compound & space group & theory & cell volume V [Å³] & number of formula units Z \\
\hline
ScInCs2Br6 & No. 225 & r2SCAN & 1539 & 4 \\